Computed values

[r2SCAN+rVV10 with HSE06 band edges] monoclinic CaTiSiO₅(100)/hexagonal CdS(101̄0): barrier height for holes going from CaTiSiO₅ to CdS = -2.21 eV, barrier height for electrons going from CdS to CaTiSiO₅ = 0.34 eV
[r2SCAN+rVV10 with HSE06 band edges] hexagonal GaN(0001)A/trigonal MgCl₂(0001), coincidence cell 2: barrier height for holes going from GaN to MgCl₂ = 0.353 eV, barrier height for electrons going from MgCl₂ to GaN = -3.45 eV
[r2SCAN+rVV10 with HSE06 band edges] monoclinic Lu₂SiO₅(111̄)/rhombohedral CaGa₂As₂(101̄4): barrier height for holes going from Lu₂SiO₅ to CaGa₂As₂ = -5.44 eV, barrier height for electrons going from CaGa₂As₂ to Lu₂SiO₅ = 0.671 eV
[r2SCAN+rVV10 with HSE06 band edges] cubic Si(100)/orthorhombic LiB₃O₅(210), coincidence cell 2: barrier height for holes going from Si to LiB₃O₅ = 4.30 eV, barrier height for electrons going from LiB₃O₅ to Si = -3.01 eV